Formula; Space group; System; Method; Remark; Result; experimental value
CdO₄S; Cmcm, no. 63; -; r²SCAN+rVV10; -; "density ρ 4.49 g/cc; energy relative to the most stable decomposition products 9 meV atom⁻¹; E_coh 4.21 eV/atom"; CdO4S (Pmn21): density = 4.69 g/cm³ (293 K)
CdInAlTe4; P3m1; -; HSE06; -; formation energy from the elements -0.5 eV/atom; -
KLiO₂Zn; C2/m, no. 12; -; DD-r²SCANH with spin-orbit coupling; -; theoretical bandgap 5.2 eV; -
LiRhSe₂; P3̄m1, no. 164; -; r2SCAN; -; "ion-clamped dielectric constant 15.17; minimum optical phonon frequency at q = 0 179 cm⁻¹; highest phonon frequency at Γ with the non-analytical term correction 339 cm⁻¹"; -
Fe₈N; I4/mmm, no. 139; double counting: fixed, kelvin: 600; PBEsol+DMFT at 600 K with a fixed double counting; -; "minimum of the magnetic-ion character at the VBM and at the CBM (DMFT, 0 if gapless or if the gap is set by a wide band) 0.0 %; mean long-time local moment on iron in dynamical mean-field theory 1.8 μ_B"; -
Al₅Lu₃Pt₆; Immm, no. 71; -; a learned potential, which relaxed it where DFT didn't; -; "MLIP-relaxed volume 17.13 Å³ per atom; formation energy after relaxation with a machine-learned potential only -1.080 eV/atom; energy above the hull after geometry optimization with a machine-learning force field alone 100 meV atom⁻¹"; -
AlAsGa₄PSb₃; Cm, no. 8; uniaxial strain ∥ [001]: +1.5%; HSE06@PBE; -; theoretical E_g^dir 0.687 eV; -
zircon-type HfO₄Si; -; at p = 3 GPa; WC; doubtful; harmonic mean of the directional hole effective masses 2.198 mₑ; -
Mo₂TaW; P2/m, no. 10; -; EAM (force field); -; average volume per atom 16 Å³ per atom; -
Ca2CrRuO6; R-3; double counting: following, kelvin: 600; PBEsol+DMFT at 600 K; -; minimum of the magnetic-ion character at the VBM and at the CBM (DMFT, 0 if gapless or if the gap is set by a wide band) 41 %; -
AlClSe; Pnnm, no. 58; -; r²SCAN+rVV10; -; "density ρ 3.07 g/cc; energy relative to the most stable decomposition products 3 meV atom⁻¹; E_coh 3.96 eV/atom"; AlClSe (monoclinic, P21/m): density = 2.43 g/cm³
PCl5; P4/n; -; HSE06+D3; -; "theoretical smallest direct gap 3.32 eV; density ρ 2.23 g/cc; energy relative to the most stable decomposition products -84 meV atom⁻¹"; density = 2.11 g/cm³ (293 K)
thortveitite-type In2Ge2O7; C2/m; -; SevenNet-l3i5 (machine-learned potential); -; formation energy from the elements -1.6 eV/atom; -
SiTe; R3̄m, no. 166; -; r²SCAN+D4; -; "density ρ 4.97 g/cc; density of states at the Fermi energy 0.07 per eV per atom"; -
C₂TaZr; P4/mmm, no. 123; 1/1 superlattice; PBEsol; doubtful; e-ph resistivity at 300 K (I ∥ ab) 18.24 μΩ cm; -
ZnHgSe2; P3m1; -; PBE; -; average volume per atom 27 Å³ per atom; -
Al₂AsP; P4̄m2, no. 115; +4.5% isotropic strain within the (001) plane; PBEsol; -; average volume per atom 22 Å³ per atom; -
FeH₅Li₂; Cmcm, no. 63; -; PBE; -; "density ρ 2.34 g/cc; energy relative to the most stable decomposition products 59 meV atom⁻¹; E_coh 2.63 eV/atom; density of states at the Fermi energy 0.37 per eV per atom"; -
MgO₃Zn₂; Cmc2₁, no. 36; +1% isotropic strain within the (010) plane; PET-OMAD-S+D3(BJ) (machine-learned potential); -; average volume per atom 12 Å³ per atom; -
NH4B5O8·4H2O; I-4; -; r²SCAN+rVV10; -; magnetic moment per atom 0.0 μ_B/atom; -
PdSe2; Pa-3; -; r²SCAN+rVV10; -; "density ρ 7.35 g/cc; energy relative to the most stable decomposition products 27 meV atom⁻¹; E_coh 3.58 eV/atom; density of states at the Fermi energy 0.59 per eV per atom"; PdSe2 (distorted pyrite-type orthorhombic, Pbca): density = 6.77 g/cm³
HgTe₃Zn₂; I4̄m2, no. 119; -; PBEsol; -; "frequency of the lowest Γ-point optical mode (negative values denote imaginary frequencies) 26.09 cm⁻¹; direction-averaged lattice contribution to the thermal conductivity at 300 K 2.347 W/(m·K); κ_L (⊥ c, 300 K) 2.790 W/(m·K); isotropic average of the lattice thermal conductivity tensor at 300 K in the absence of isotopic disorder 2.378 W/(m·K)"; -
B2 AlNi; Pm3̄m, no. 221; -; WC; -; "D(E) averaged from about 0.2 eV below to about 0.2 eV above E_F 0.408 states/eV per atom; average Fermi velocity 7.117 10⁵ m/s"; -
Bi2Ti2SnAs2O12; R3; -; r2SCAN; -; "density ρ 6.42 g/cc; E_coh 4.96 eV/atom"; -